[r²SCAN] KNbF₆ [Fm3̄m]: modulus of elasticity in shear = 5 GPa, modulus of elasticity in tension = 15 GPa
[r2SCAN+rVV10] glassy Si–C–N–H (43 at.% Si, 21 at.% C, 27 at.% N and 9 at.% H, density 2.429 g/cm³) (remark: a learned potential made the glass): electronic dielectric constant εel = 5.23, static permittivity εs = 8.91
[CHGNet 0.3.0 (machine-learned potential)] In₅CN₄ [I4/m], under biaxial strain of +2.25% in the (110) plane: average volume per atom = 14.0 Å³/atom
[r²SCAN] CuMgGe₂O₆ [C2/c]: band-gap shift per unit pressure = -14.0 meV/GPa, theoretical band gap volume deformation potential = 1.57 eV, theoretical aV (lowest direct gap) = 1.57 eV, relative change in magnetic moment per unit volumetric strain, (dM/M)/(dV/V) = 0.02, bulk modulus −V(∂P/∂V) = 113 GPa
[HSE06] 4H-SiC, nickel hopping between interstitial positions, charge state 0: 2D migration barrier in the (0 0 1) plane = 1.75 eV
[r²SCAN] CrRh2Ir [P4/mmm]: B0 = 255 GPa
[the study of a defect (r2SCAN, against HSE06's band edges)] Tl₂Si₂O₅ [Fm3̄m], substitutional nitrogen impurity at the oxygen site (NO): energy of formation of the defect with the Fermi energy at the gap centre, in the growth limit that favours it = 3.07 eV
[PBEsol] CaCd₂ZnS₄ [R3m]: lowest ω_opt(Γ) (< 0 if imaginary) = 20.89 cm⁻¹, relative permittivity εr (electronic contribution, averaged over directions) = 5.628, orientationally averaged refractive index in the long-wavelength limit = 2.372